DFT results

Compound	Space group	Functional	Result
Fe2RhPd5	Pbam	r2SCAN	electron occupation of the 3d subshell per iron atom 6.4; barycentre of the filled part of the Fe 3d band referenced to the Fermi energy -3.93 eV; electron occupation of the 4d subshell per rhodium atom 8.3; barycentre of the filled part of the Rh 4d band referenced to the Fermi energy -2.44 eV; electron occupation of the 4d subshell per palladium atom 9.3; barycentre of the filled part of the Pd 4d band referenced to the Fermi energy -3.10 eV
Fr2ZnF6	Fm-3m	r2SCAN	electron occupation of the 3d subshell per zinc atom 9.5; normalized first moment of the occupied Zn 3d projected density of states about the VBM -5.30 eV; electron occupation of the 2p subshell per fluorine atom 5.6; normalized first moment of the occupied F 2p projected density of states about the VBM -1.05 eV
MgHfIrAl	F-43m	r2SCAN	electron occupation of the 5d subshell per hafnium atom 3.5; normalized first moment of the occupied Hf 5d projected density of states about the VBM -2.25 eV; electron occupation of the 5d subshell per iridium atom 8.0; normalized first moment of the occupied Ir 5d projected density of states about the VBM -2.88 eV; electron occupation of the 3p subshell per aluminum atom 2.8; normalized first moment of the occupied Al 3p projected density of states about the VBM -2.94 eV
K8(H6TeO6)(P8O24)·2H2O	P-1	r2SCAN	electron occupation of the 5s subshell per tellurium atom 0.8; normalized first moment of the occupied Te 5s projected density of states about the VBM -10.14 eV; electron occupation of the 5p subshell per tellurium atom 1.4; normalized first moment of the occupied Te 5p projected density of states about the VBM -5.80 eV; electron occupation of the 2p subshell per oxygen atom 5.0; normalized first moment of the occupied O 2p projected density of states about the VBM -2.51 eV